Computed values

Calculations on GaSr2Si3 in Pmm2 with r2SCAN meta-GGA yield a density of states at the Fermi level of 0.39 per eV per atom.
With r2SCAN meta-GGA, we obtain for AlGa3Zn3 in P63/m an atomic volume of 16.1 A^3/atom.
With r2SCAN meta-GGA, we obtain for Au5Ag12Cu in C2/m a Cu 3d PDOS at EF (states/eV/Cu atom) of 0.073, an Ag 4d PDOS at EF (states/eV/Ag atom) of 0.037 and an Au 5d PDOS at EF (states/eV/Au atom) of 0.060.
With r²SCAN+U, we obtain for Rb2CuNi3F12 in R-3m an atomic volume of 14.2 A^3/atom.